DFT results

Within r2SCAN+rVV10, C<sub>14</sub>H<sub>12</sub>BrClN<sub>2</sub>O<sub>4</sub> in P2<sub>1</sub> is found to have an energy above the hull (EAH) of 329 meV/atom, a cohesive energy (E<sub>coh</sub>) of 4.91 eV per atom and a mass density of 1.77 g cm⁻³.
CaGd2O4 in Pnma was studied in r²SCAN, where its energy above the hull (EAH) equals 75 meV/atom, its cohesive energy (E<sub>coh</sub>) equals 6.57 eV per atom and its mass density equals 7.02 g cm⁻³.
Li2PuF8 in I4/mmm was studied in r2SCAN+U, where its energy above the hull (EAH) equals 116 meV/atom and its mass density equals 5.11 g cm⁻³.
Within r²SCAN, Mg<sub>3</sub>LaP<sub>3</sub> in P6<sub>3</sub>/mmc is found to have an energy above the hull (EAH) of 19 meV/atom, a cohesive energy (E<sub>coh</sub>) of 3.84 eV per atom and a mass density of 3.07 g cm⁻³.
KNaBeCl4 in P21/m was studied in r2SCAN+rVV10, where its energy above the hull (EAH) equals 2 meV/atom, its cohesive energy (E<sub>coh</sub>) equals 3.64 eV per atom and its mass density equals 2.16 g cm⁻³.
Within r2SCAN+U, PdCuSr<sub>2</sub>O<sub>5</sub> in Cmc2<sub>1</sub> is found to have an energy above the hull (EAH) of 74 meV/atom and a mass density of 6.00 g cm⁻³.
FeCaO<sub>2</sub>Br in C2/m was studied in r2SCAN+U, where its energy above the hull (EAH) equals 0.0 meV/atom and its mass density equals 4.00 g cm⁻³.
C<sub>5</sub>H<sub>4</sub>N<sub>2</sub>O<sub>5</sub>Pb in P2<sub>1</sub>/c was studied in r2SCAN+rVV10, where its energy above the hull (EAH) equals 121 meV/atom, its cohesive energy (E<sub>coh</sub>) equals 5.14 eV per atom, its mass density equals 3.50 g cm⁻³ and its ΔH<sub>f</sub> (incl. SOC) equals -0.714 eV per atom.